{"formula": "GaAlSe3", "sg": "R32", "xc": "DFT (LDA)", "unit cell volume (hexagonal axes) [Å³]": 614.0, "number of atoms in the cell": 30}
{"formula": "Ga2Al2N3Sb", "sg": "R3m", "xc": "DFT-PBEsol", "unit cell volume (hexagonal axes) [Å³]": 340.0, "number of atoms in the cell": 24}
{"formula": "FeCo2Ni", "sg": "P3m1", "xc": "DFT-PBE", "unit cell volume (Z = 1) [Å³]": 44.23}
{"formula": "Sc2FeSn4Ge2", "sg": "I4/mmm, No. 139", "xc": "hybrid DFT (HSE06)", "unit cell volume [Å³]": 378.3, "number of formula units Z": 2, "volume per atom [Å³]": 21.02}
{"formula": "KNiGa3O6", "sg": "P-1, No. 2", "xc": "PBE+U", "unit cell volume (Z = 2) [Å³]": 381.9}
{"formula": "MgAl2S4", "sg": "R-3m, No. 166", "xc": "rev-vdW-DF2", "unit cell volume (hexagonal axes) [Å³]": 433.9, "number of atoms in the cell": 21}
{"formula": "LiBH2", "sg": "Cm", "xc": "DFT (r2SCAN)", "unit cell volume [Å³]": 123.8, "number of formula units Z": 4, "volume per atom [Å³]": 7.740}
{"formula": "MnScThO5", "sg": "Pc, No. 7", "xc": "r²SCAN+U", "unit cell volume [Å³]": 988.0, "number of formula units Z": 10}
{"formula": "SrLa2SnO6", "sg": "R-3", "xc": "DFT-PBEsol", "unit cell volume (hexagonal axes, 30 atoms) [Å³]": 466.2, "volume per atom [Å³]": 15.54}
{"formula": "Y3CuZn2Al3", "sg": "P-62m, No. 189", "xc": "SCAN", "unit cell volume (9 atoms) [Å³]": 175.6}
{"formula": "LaScO3", "sg": "R3c", "xc": "r²SCAN+D3(BJ)", "unit cell volume (hexagonal axes, Z = 6) [Å³]": 395.5}
{"formula": "rock-salt CuI", "xc": "PBE+D3(BJ)", "unit cell volume [Å³]": 179.7, "number of atoms in the cell": 8, "volume per atom [Å³]": 22.46}